Calculated properties

When a-Nb0.58Zr0.18Te0.24O2.29 is calculated with r2SCAN+rVV10 (remark: a learned potential made the glass), the harmonic heat capacity at 100 K is 0.193 J g⁻¹ K⁻¹, the harmonic heat capacity at 150 K is 0.286 J g⁻¹ K⁻¹, the harmonic heat capacity at 200 K is 0.357 J g⁻¹ K⁻¹, the harmonic heat capacity at 250 K is 0.410 J g⁻¹ K⁻¹, the harmonic heat capacity at 300 K is 0.449 J g⁻¹ K⁻¹ and the harmonic heat capacity at 400 K is 0.500 J g⁻¹ K⁻¹.
When amorphous Ge21Sb10Se60Te9 is calculated with r2SCAN+rVV10 (remark: a learned potential made the glass), the harmonic heat capacity at 100 K is 0.204 J g⁻¹ K⁻¹, the harmonic heat capacity at 150 K is 0.241 J g⁻¹ K⁻¹, the harmonic heat capacity at 200 K is 0.259 J g⁻¹ K⁻¹, the harmonic heat capacity at 250 K is 0.269 J g⁻¹ K⁻¹, the harmonic heat capacity at 300 K is 0.275 J g⁻¹ K⁻¹ and the harmonic heat capacity at 400 K is 0.281 J g⁻¹ K⁻¹.